Computed values

Within r²SCAN, Ga7Ge2 in P-1 is found to have a net moment per formula unit of 0.00 μB.

CoCu3Al4 in P3m1 was studied in GGA-PBEsol (remark: another spin order may be lower), where its net moment per formula unit equals 0.93 μB.

FeCoGe4 in Cmmm was studied in r²SCAN, where its net moment per formula unit equals 1.00 μB.

Within r²SCAN, TiTa4B10 in Cmmm is found to have a net moment per formula unit of 0.00 μB.